{"formula": "intermetallic BaAg3Ga", "sg": "I4mm", "xc": "PET-OMat-S (machine-learned potential)", "volume of the conventional unit cell [Å³]": 248.6, "number of atoms in the cell": 10, "volume per atom [Å³]": 24.86}
{"formula": "strontium beryllium nitride Sr2BeN2", "sg": "I4/mmm", "xc": "PET-OMat-S (machine-learned potential)", "volume of the conventional unit cell (10 atoms) [Å³]": 175.3}
{"formula": "V4CP2", "sg": "P-62m", "xc": "DFT (PBE)", "volume of the conventional unit cell [Å³]": 249.3, "number of atoms in the cell": 21}
{"formula": "MgSnBi2", "sg": "I-42d", "xc": "DFT (PBEsol)", "volume of the conventional unit cell [Å³]": 596.6, "number of atoms in the cell": 16}
{"formula": "Pb3HgSe3Te", "sg": "R3m", "xc": "r2SCAN+rVV10", "volume of the conventional unit cell (hexagonal axes, 24 atoms) [Å³]": 685.2}
{"formula": "A15 Mo3Ge", "sg": "Pm-3n", "xc": "DFT (PBEsol)", "volume of the conventional unit cell (Z = 2) [Å³]": 118.1, "volume per atom [Å³]": 14.76}
{"formula": "Ge3Sn", "sg": "Fm-3m", "xc": "DFT (PBEsol)", "volume of the conventional unit cell [Å³]": 323.6, "number of atoms in the cell": 16}
{"formula": "B2 HfCo", "xc": "DFT (PBEsol)", "remark": "not the ground state", "volume of the conventional unit cell (2 atoms) [Å³]": 30.12}
{"formula": "zirconium tungsten germanide Zr2WGe2", "sg": "P4/mbm", "xc": "DFT (r2SCAN)", "volume of the conventional unit cell (10 atoms) [Å³]": 177.6}
{"formula": "barium lanthanum arsenide BaLa27As26", "sg": "Pm-3m", "xc": "r2SCAN+rVV10", "volume of the conventional unit cell (54 atoms) [Å³]": 1410}
{"formula": "titanium molybdenum nitride TiMoN", "sg": "I-4m2", "xc": "PET-OMAD-S (machine-learned potential)", "volume of the conventional unit cell [Å³]": 140.0, "number of formula units Z": 4}
{"formula": "barium zinc mercury oxide Ba8Zn3HgO12", "sg": "P1", "xc": "hybrid DFT (HSE06)", "volume of the conventional unit cell [Å³]": 431.3, "number of formula units Z": 1}
{"formula": "Sc2ZrNiCu2Al3", "sg": "Amm2", "xc": "DFT (r2SCAN)", "volume of the conventional unit cell [Å³]": 292.4, "number of formula units Z": 2, "volume per atom [Å³]": 16.24}
{"formula": "cobalt gold telluride CoAu2Te5", "sg": "P-6m2", "xc": "r2SCAN+rVV10", "volume of the conventional unit cell [Å³]": 210.6, "number of atoms in the cell": 8, "volume per atom [Å³]": 26.33}
{"formula": "intermetallic PtCu2", "sg": "I4/mmm", "xc": "MACE-MPA-0 (machine-learned potential)", "remark": "doubtful: it relaxed to a cell whose proportions differ from the given one's by over 8%", "volume of the conventional unit cell [Å³]": 80.28, "number of atoms in the cell": 6, "volume per atom [Å³]": 13.38}
{"formula": "rubidium gold oxide RbAuO", "sg": "I4/mmm", "xc": "hybrid DFT (HSE06)", "volume of the conventional unit cell (Z = 8) [Å³]": 593.5, "volume per atom [Å³]": 24.73}
{"formula": "MnSiO3 clinopyroxene", "xc": "r2SCAN+U, at 300 K with vibrations", "volume of the conventional unit cell [Å³]": 466.0, "number of formula units Z": 8}
{"formula": "SbTeSe4", "sg": "C2/m", "xc": "r2SCAN+D3(BJ)", "volume of the conventional unit cell (Z = 2) [Å³]": 324.4, "volume per atom [Å³]": 27.03}
{"formula": "lanthanum iron nickel germanide LaFeNi8Ge4", "sg": "I4/mcm", "xc": "DFT (r2SCAN)", "volume of the conventional unit cell (Z = 4) [Å³]": 743.1}
{"formula": "CO2", "sg": "R-3c", "xc": "HSE06+D3(BJ)", "volume of the conventional unit cell (hexagonal axes, 72 atoms) [Å³]": 1113, "volume per atom [Å³]": 15.46}
{"formula": "potassium iron oxide K6Fe2O5", "sg": "Cm", "xc": "SevenNet-l3i5 (machine-learned potential)", "volume of the conventional unit cell [Å³]": 549.9, "number of formula units Z": 2}
{"formula": "titanium niobium aluminum carbide TiNb2AlC2", "sg": "P63/mmc", "xc": "DFT (r2SCAN)", "volume of the conventional unit cell (Z = 2) [Å³]": 156.9}
{"formula": "Sn3Ge5", "sg": "P3m1", "xc": "DFT (r2SCAN)", "volume of the conventional unit cell [Å³]": 219.1, "number of formula units Z": 1}
{"formula": "TeS", "sg": "P1", "xc": "SCAN+rVV10", "volume of the conventional unit cell [Å³]": 168.3, "number of atoms in the cell": 6}